DFT results

When Ti6CrRh5 in Cmmm is calculated with r²SCAN, the Ti–Cr nearest-neighbor distance is 2.61 Å and the Ti–Rh nearest-neighbor distance is 2.64 Å.
When La2Cu4Ga3Sn in P-4m2 is calculated with r²SCAN, the Cu–Ga nearest-neighbor distance is 2.45 Å, the Cu–Sn nearest-neighbor distance is 2.60 Å and the La–Cu nearest-neighbor distance is 3.25 Å.
When PtTi2Te6 in P-31m is calculated with r2SCAN+rVV10, the Pt–Te nearest-neighbor distance is 2.72 Å and the Ti–Te nearest-neighbor distance is 2.76 Å.
We ran r²SCAN on Ca4In5Ga2 in P2/m and found that its nearest-neighbour Ga–Ga distance is 2.58 Å, its In–Ga nearest-neighbor distance is 2.92 Å, its nearest-neighbour In–In distance is 2.97 Å and its Ca–Ga nearest-neighbor distance is 3.11 Å.
We ran r²SCAN on Lu3PO3 in C2/m and found that its Lu–O nearest-neighbor distance is 2.12 Å and its Lu–P nearest-neighbor distance is 2.90 Å.
When La2UO6 in Immm is calculated with r²SCAN, the U–O nearest-neighbor distance is 2.14 Å and the La–O nearest-neighbor distance is 2.44 Å.
When Sr3GaAlSi2 in Imm2 is calculated with r²SCAN, the Ga–Al nearest-neighbor distance is 2.49 Å, the Ga–Si nearest-neighbor distance is 2.50 Å, the Al–Si nearest-neighbor distance is 2.51 Å, the Sr–Ga nearest-neighbor distance is 3.29 Å and the Sr–Si nearest-neighbor distance is 3.30 Å.
When NbPtGa2 in P4/mmm is calculated with r²SCAN, the Nb–Ga nearest-neighbor distance is 2.77 Å and the Pt–Ga nearest-neighbor distance is 2.77 Å.